First-principles data

At the r2SCAN level, LaAu2O4 (space group C2/c) shows an elastic tensor component C46 of -8.9 GPa.
According to PET-MAD-S 1.6 (machine-learned potential), KRhTe2 (space group R-3m) has a softest optical mode frequency at q = 0 (negative if unstable) of 89.69 1/cm.
According to Meep, on r2SCAN+U with the gap of HSE06, chromium(II) orthosilicate (Cr2SiO4) (space group #70) has a polarization extinction ratio (PER) of the wire grid at 248 nm of 2.1 dB and a wire-grid transmission for the passed polarisation at 248 nm of 92 %.
According to r2SCAN+U, monoclinic Li2MnO3 has an elastic tensor component C11 of 312 GPa, an elastic tensor component C12 of 72.5 GPa, an elastic tensor component C13 of 39.6 GPa, an elastic tensor component C22 of 315 GPa, an elastic tensor component C23 of 38.2 GPa and an elastic tensor component C33 of 236 GPa.